* Zr2Fe5B4 (Fmmm, orthorhombic): r2SCAN meta-GGA convex hull distance ΔE_hull 248 meV/atom, cohesive energy 5.74 eV per atom, DOS at E_F 0.44 per eV per atom, unrenormalized Sommerfeld coefficient γ_0 11.4 mJ/(mol K²), ρ_calc 6.92 g/cm^3
* YPd2AgGa2 (P-3m1, trigonal): r2SCAN meta-GGA convex hull distance ΔE_hull 52 meV/atom, cohesive energy 4.14 eV per atom, DOS at E_F 0.42 per eV per atom, unrenormalized Sommerfeld coefficient γ_0 5.94 mJ/(mol K²), ρ_calc 8.50 g/cm^3
* Sr6RhPd (Amm2): r2SCAN+rVV10 convex hull distance ΔE_hull 17 meV/atom, cohesive energy 2.98 eV per atom, DOS at E_F 0.57 per eV per atom, unrenormalized Sommerfeld coefficient γ_0 10.80 mJ/(mol K²), ρ_calc 4.06 g/cm^3
* NiRhPt2 (P4/mmm, tetragonal): r2SCAN meta-GGA convex hull distance ΔE_hull 20 meV/atom, cohesive energy 5.44 eV per atom, DOS at E_F 1.17 per eV per atom, unrenormalized Sommerfeld coefficient γ_0 11.04 mJ/(mol K²), ρ_calc 16.46 g/cm^3, E_form (SOC) -0.070 eV per atom
* FePd8Au3 (P-1): r2SCAN meta-GGA convex hull distance ΔE_hull 21 meV/atom, cohesive energy 4.08 eV per atom, DOS at E_F 0.57 per eV per atom, unrenormalized Sommerfeld coefficient γ_0 16.2 mJ/(mol K²), ρ_calc 13.47 g/cm^3, E_form (SOC) -0.109 eV per atom
* La2Rh3AgSb4 (P-4m2, tetragonal): r2SCAN meta-GGA convex hull distance ΔE_hull 37 meV/atom, cohesive energy 4.58 eV per atom, DOS at E_F 0.42 per eV per atom, unrenormalized Sommerfeld coefficient γ_0 9.9 mJ/(mol K²), ρ_calc 8.73 g/cm^3, E_form (SOC) -0.850 eV per atom
* Y5CoZn4 (P4/mmm, tetragonal): r2SCAN meta-GGA convex hull distance ΔE_hull 0.0 meV/atom, cohesive energy 3.46 eV per atom, DOS at E_F 0.74 per eV per atom, unrenormalized Sommerfeld coefficient γ_0 17.5 mJ/(mol K²), ρ_calc 5.76 g/cm^3
* Sc4Zr5 (I4/mmm, tetragonal): r2SCAN meta-GGA convex hull distance ΔE_hull 78 meV/atom, cohesive energy 4.89 eV per atom, DOS at E_F 1.35 per eV per atom, unrenormalized Sommerfeld coefficient γ_0 28.62 mJ/(mol K²), ρ_calc 4.96 g/cm^3